Calculated properties

## TlLiHPO3 in #5, vacant phosphorus site, in equilibrium with the phases into which the crystal would decompose
r2SCAN+rVV10 with HSE06 band edges results
E_form at the VBM (q = +1): 6.83 eV
E_form at the VBM (q = 0): 7.70 eV
E_form at the VBM (q = -1): 9.77 eV
E_form at the VBM (q = -2): 12.38 eV
E_form at the VBM (q = -3): 15.79 eV

## ZnCdSe2 in #156, interstitial cadmium, in the growth that favours it most
r2SCAN+rVV10 with HSE06 band edges results
remark: further charges may be stable
E_form at the VBM (q = +2): -0.64 eV
E_form at the VBM (q = +1): 0.91 eV
E_form at the VBM (q = 0): 2.46 eV

## Zn2SiO4-III in Pnma, interstitial Si, in the growth that favours it most
r2SCAN with HSE06 band edges results
remark: further charges may be stable
E_form at the VBM (q = +2): -1.16 eV
E_form at the VBM (q = 0): 6.23 eV

## Cu2Ba3Cs2Sb2S10 in #12, vacant cesium site, in the growth that favours it most
r2SCAN+rVV10 with HSE06 band edges results
remark: further charges may be stable
E_form at the VBM (q = -1): 1.34 eV

## C14H8Cu2N6O in #15, fluorine incorporated on the oxygen sublattice, in equilibrium with the phases into which the crystal would decompose
r2SCAN+rVV10 with HSE06 band edges results
E_form at the VBM (q = -1): 4.45 eV

## Bi2Se3O10 in #15, hydrogen at an interstitial site, in equilibrium with the phases into which the crystal would decompose
r2SCAN with HSE06 band edges results
E_form at the VBM (q = +1): -1.18 eV
E_form at the VBM (q = -1): 3.57 eV

## GaY3S6 in #36, hydrogen at an interstitial site, in the growth that favours it most
r2SCAN with HSE06 band edges results
E_form at the VBM (q = +1): -0.19 eV
E_form at the VBM (q = 0): 2.55 eV
E_form at the VBM (q = -1): 3.39 eV

## GaZn2CuS4 in #121, vacant zinc site, in the growth that favours it most
r2SCAN with HSE06 band edges results
remark: further charges may be stable
E_form at the VBM (q = -1): 2.19 eV
E_form at the VBM (q = -2): 3.09 eV

## monoclinic lanthanum tantalate in #14, zirconium incorporated on the lanthanum sublattice, in the growth that favours it most
r2SCAN with HSE06 band edges results
remark: further charges may be stable
E_form at the VBM (q = +2): -4.19 eV
E_form at the VBM (q = +1): -3.20 eV
E_form at the VBM (q = 0): 1.35 eV

## strontium gallate (SrGa2O4) in #14, hydrogen at an interstitial site, in the growth that favours it most
r2SCAN with HSE06 band edges results
E_form at the VBM (q = +1): -2.19 eV
E_form at the VBM (q = -1): 5.48 eV

## Ga2TeSe2 in #109, nitrogen incorporated on the selenium sublattice, in the growth that favours it most
r2SCAN+rVV10 with HSE06 band edges results
remark: further charges may be stable
E_form at the VBM (q = 0): 2.18 eV
E_form at the VBM (q = -1): 2.87 eV

## Zn7CdSe8 in #216, interstitial selenium, in the growth that favours it most
r2SCAN with HSE06 band edges results
E_form at the VBM (q = +2): 1.87 eV
E_form at the VBM (q = +1): 1.72 eV
E_form at the VBM (q = 0): 2.12 eV
E_form at the VBM (q = -2): 7.49 eV